| Formula | Space group | Case | Functional | Remark | Result | experiment |
|---|---|---|---|---|---|---|
| tetragonal ordered NiSe0.5Te0.5 | P4mm, #99 | atomically thin sheet, 1 layer | r2SCAN meta-GGA | doubtful | E_vac − E_F 5.20 eV | - |
| cubic MoRu3 | Pm-3m, #221 | - | DFT (PBEsol) | doubtful | mean magnitude of the group velocity on the Fermi surface 5.127 10⁵ m/s | - |
| triclinic BiNiO5As | P-1, #2 | - | r2SCAN+U | - | mass per unit volume 6.71 g/cc; energy above the convex hull of competing phases -12 meV per atom | - |
| cubic vanadium(III) oxyfluoride | P213, #198 | - | r2SCAN+rVV10 | - | max. atomic moment 1.59 μ_B; magnetisation μ_0M 0.79 T; abs((N_↑ − N_↓)/(N_↑ + N_↓)) at E_F 100 %; min(E_non-FM) − E_FM 125 meV per magnetic atom | - |
| cubic ordered YSe0.75S0.25 | Pm-3m, #221 | - | PET-OMAD-S (machine-learned potential) | - | VRH shear modulus G 30.17 GPa; E_VRH 80.78 GPa; highest zone-center phonon frequency of the computed cell 243.3 1/cm; energy of mixing ΔE_mix (reference states: YS and YSe, both in space group Fm-3m) 16.09 meV per atom; isotropic Poisson ratio (VRH) 0.339; longitudinal wave velocity of the polycrystalline aggregate 4.611 km s⁻¹ | - |
| rock-salt zirconium monocarbide | - | - | DFT (PBEsol) | - | unit cell dimension a 4.671 angstrom; mass per unit volume 6.728 g/cc; mean nearest-neighbor separation 2.336 angstrom; average distance from Zr to its 6 nearest neighbors 2.336 angstrom | a = 4.689 Å (NaCl type), density = 6730 kg/m³ |
| TaNb | P4/nmm | - | DFT (PBEsol) | - | E_form -0.01 eV atom⁻¹ | - |
| tetragonal Al3Ru2 | I4/mmm, #139 | - | r2SCAN meta-GGA | - | minimum plasma frequency over polarization directions 3.05 eV; planar-surface α_s 53 %; plasmonic figure of merit −ε′/ε″ at 800 nm 0.00; reflectivity at 800 nm 34 %; daylight transmittance at a film thickness of 10 nm 32 % | - |
| trigonal CaBAsO5 | P31, #144 | - | r2SCAN meta-GGA | - | mass per unit volume 3.72 g/cc; energy above the convex hull of competing phases 6 meV per atom; energy of cohesion 5.54 eV atom⁻¹ | CaBAsO5 (hexagonal): density = 3.7 g/cm³ |
| RbInO2 | R-3m | - | a calculation of effective masses (r2SCAN on HSE06's structure, without spin-orbit coupling) | - | smallest principal effective mass of holes 2.18 m₀; effective hole mass m_h* along the direction of largest mass 3.28 m₀; m*_DOS,h 11.12 m₀; VB1–VB2 splitting at the VBM 0.06 eV; smallest energy separation to the next band among states near the valence band maximum 0.01 eV | - |
| B2 RuZr | Pm-3m, #221 | - | DFT (PBEsol) | - | resistivity of a square wire of width 8 nm at 300 K 28.8 uOhm cm | - |
| tetragonal hafnium silicon telluride | P4/nmm, #129 | - | DFT (PBE) | - | magnetic moment 0.00 μB/atom | - |